r²SCAN+rVV10 predicts that Cs2Al2Si3S10 (Fdd2) has a Vzz(Cs) of 2.97 ×10²¹ V/m², a (Vxx − Vyy)/Vzz at the Cs site of 0.37, a magnitude of the Cs quadrupole coupling constant of 0.246 MHz, a maximum cesium nuclear quadrupole resonance (NQR) frequency of 0.052 MHz, a Vzz(Al) of 1.01 ×10²¹ V/m² and a (Vxx − Vyy)/Vzz at the Al site of 0.54.
r²SCAN+rVV10 gives Er(OH)2Cl (P21/m) an in-plane electron effective mass of 1.1 m_e, an electron density-of-states effective mass of 1.0 m_e, an effective DOS Nc (T = 300 K) of 2.6e+19 cm⁻³, a gap to the next-higher conduction band of 0.75 eV, an effective mass of holes of 1.5 m_e and an in-plane hole effective mass of 1.2 m_e.
r²SCAN+rVV10 predicts that the trigonal Si3N4(10-10)/fcc Rh(110) interface (remark: this method missed its lab check) has a bulk static εzz of the film material (z along the film normal) of 7.84 and an optical permittivity ε_opt of the film material (bulk crystal, along the film normal) of 4.07.
r2SCAN predicts that monazite-type lanthanum orthoarsenate (at 300 kelvin) has a lattice component of thermal conductivity (κl) of 2.7 W m-1 K-1, a kL (no isotope scattering) of 2.7 W m-1 K-1, a lattice thermal conductivity κL for 100 nm grains of 2.2 W m-1 K-1, a lattice contribution to the thermal diffusivity of 1.2 mm²/s, a CV of 2.24 MJ/(m³ K) and a heat-capacity-weighted phonon–phonon linewidth in per cent of frequency of 2.3.
r²SCAN+rVV10 predicts that a-Al0.56Si0.3P0.14O1.79 (remark: a learned potential made the glass; the cells have voids) has a material density of 2.62 g/cc.
HSE06+SOC predicts that germanous oxide (Pmn21) has an intrinsic carrier concentration at 900 K of 4e+15 cm⁻³.
r²SCAN with HSE06 band edges gives an interstitial H atom in CaFe2O4-type strontium scandate a transition level (+1/-1) above Ev of 3.95 eV and a transition level (+1/-1) below Ec of 1.20 eV.
r2SCAN gives a dilute Au solute in Ni3Cu (Pm-3m) (remark: it replaces Ni; with a chemical potential of 0.0 eV for the replaced atom) a heat of solution with respect to the pure elemental solute of 0.39 eV.
r²SCAN+rVV10 predicts that CaAs2S4 (P1) has a calculated minimum direct band gap of 1.49 eV.
r²SCAN+rVV10 predicts that ferrous thiocyanate (C2/m) has a Weiss constant θ of -60 K.
r2SCAN predicts that EuC2O2N2 (R3c) has a hydrostatic pressure coefficient of the energy gap of -49.5 meV/GPa, a calculated dE_g/d ln V of 2.68 eV, a calculated aV (lowest direct gap) of 2.66 eV, a slope of ln(magnetic moment) vs. ln(volume) of -0.01 and a bulk modulus of 54.2 GPa.
r2SCAN gives Y3MnGaS7 (P63) (at 300 K) a lattice component of thermal conductivity (κl) of 1.9 W m-1 K-1, a kL (no isotope scattering) of 1.9 W m-1 K-1, a lattice thermal conductivity κL for 100 nm grains of 1.4 W m-1 K-1, a lattice contribution to the thermal diffusivity of 1.0 mm²/s, a CV of 1.82 MJ/(m³ K) and a heat-capacity-weighted phonon–phonon linewidth in per cent of frequency of 2.4.
HSE06+SOC gives holes in barium magnesium diphosphate (P21/c) (remark: The holes are so heavy that they may hop rather than move in bands, which the calculation assumes) a peak relaxation-time-normalized power factor at 300 K of 4.1 ×10¹⁰ W/(m K² s), a peak relaxation-time-normalized power factor at 600 K of 5.2 ×10¹⁰ W/(m K² s) and a peak relaxation-time-normalized power factor at 900 K of 5.6 ×10¹⁰ W/(m K² s).
r²SCAN+U gives Co3O2F4 (C2/m) an average volume per atom of 11 Å³/atom.
PBEsol predicts that Cu2InAlS4 (I-42m) has a bulk elastic modulus of 84 GPa.
r2SCAN predicts that YAu2SnAl (P4/nmm) (keeping the YAu2GaAl lattice) has a mean nearest-neighbour distance of 2.673 Å and an average distance from the Sn site to its 5 nearest neighbors of 2.628 Å.
HSE06 gives MoPt (Pmma) (+1% uniaxial strain along [100]) a N(E) within ~0.2 eV of EF of 0.410 states/eV per atom, a mean Fermi speed of 5.689 10⁵ m/s, a strain energy of 2.607 meV atom⁻¹ and a σ_uniaxial (tensile > 0) of 5.391 GPa.
r²SCAN+rVV10 gives K2Sc2SnS6 (C2/m) (at 300 kelvin) a median MFP of heat-carrying phonons of 23 nm, a median vg (heat carriers) of 2.8 km s⁻¹ and a median heat-carrier lifetime of 7.4 ps.
r2SCAN predicts that barium monogermanide (Cmcm) has an interband imaginary permittivity ε″ at 3 eV of 15 and an interband imaginary permittivity ε″ at 5 eV of 6.0.
r²SCAN+rVV10 predicts that RbTmSnBr6 (P312) has an electron eff. mass (ab plane) of 1.4 m_e and an electron effective mass me* along the c direction of 1.6 m_e.
r2SCAN gives ZrTaSn (I4/mmm) a CIELAB lightness L* of 76, an a* value of 3, a CIELAB yellow-blue coordinate b* of 2 and a chroma (C*ab) of 4.
r2SCAN gives ilmenite cadmium metastannate an rms vibrational amplitude of cadmium in the c direction at 298 K of 0.086 Å, a r.m.s. amplitude of thermal vibration of Cd transverse to the c-axis at T = 298 K of 0.079 Å, an rms vibrational amplitude of tin in the c direction at 298 K of 0.074 Å, a r.m.s. amplitude of thermal vibration of Sn transverse to the c-axis at T = 298 K of 0.061 Å, an rms vibrational amplitude of oxygen in the c direction at 298 K of 0.088 Å and a r.m.s. amplitude of thermal vibration of O transverse to the c-axis at T = 298 K of 0.079 Å.
r2SCAN predicts that LaAgAuIn (F-43m) has a number of electrons in occupied 5d states per Au atom of 9.6, a barycentre of the filled part of the Au 5d band referenced to the Fermi energy of -4.51 eV, a number of electrons in occupied 5s states per In atom of 1.3, a barycentre of the filled part of the In 5s band referenced to the Fermi energy of -5.44 eV, a number of electrons in occupied 5p states per In atom of 2.3 and a barycentre of the filled part of the In 5p band referenced to the Fermi energy of -2.19 eV.
r2SCAN gives Sr2EuRuO6 (P21/c) a number of electrons in occupied 2p states per O atom of 5.0 and a VBM-referenced center of mass of the occupied O 2p partial DOS of -2.58 eV.
r2SCAN predicts that Mg2Sc2Nb (I4/mmm) has a ΔHf of 0.0 eV per atom.
HSE06 predicts that C on O's site next to Ca on Ga's site in β-Ga2O3 (C2/m) (remark: shallow levels aren't counted) has a lowest stable q of -2 e.
r2SCAN predicts that the Pb5Bi21MnThTe20Se4S4 (001) surface (Cm) (remark: on the S side of (001), O next to Th, H to S) has a r2SCAN E_act for surface dissociation of H2O (gas-phase initial state) of 0.03 eV, a r2SCAN H2O* dissociation barrier of 0.73 eV, a r²SCAN transition state energy for dissociative chemisorption of H2O of 0.03 eV and an energy of dissociatively adsorbed H2O with adjacent fragments, using the r²SCAN functional of -0.18 eV.
r²SCAN+rVV10 with HSE06 band edges predicts that a Te antisite on the Hg site in MgHg3Te4 (P-43m) has a double donor level (+2/+1) above Ev of 0.22 eV, a double donor level (+2/+1) below Ec of 0.55 eV, a donor level (+1/0) above Ev of 0.30 eV and a donor level (+1/0) below Ec of 0.46 eV.
DD-r²SCANH gives Cl on the O site in BaMnCO3F2 (P63/m) (1 out of 18) a calculated largest gap near EF of 5.681 eV, a calculated electronic gap between occupied and empty levels of 5.681 eV, a net spin magnetization integrated over the cell of 29 Bohr magnetons and a maximum atom-resolved spin moment of 4.437 Bohr magnetons.
rev-vdW-DF2 gives ScGe2GaTe5 (P3m1) an average volume per atom of 28 Å³/atom.
r²SCAN+rVV10 predicts that the 237Np Mössbauer spectrum of KMnNpSe3 (P21/m) has a Np isomer shift δ (vs. NpAl2) of 21 mm/s.
DD-RSH-CAM predicts that a missing As atom in gallium monoarsenide has a donor level (+1/0) above Ev of 0.92 eV, a donor level (+1/0) below Ec of 0.61 eV, an acceptor level (0/-1) above Ev of 1.14 eV, an acceptor level (0/-1) below Ec of 0.39 eV, a transition level (-1/-3) above Ev of 1.32 eV and a transition level (-1/-3) below Ec of 0.21 eV.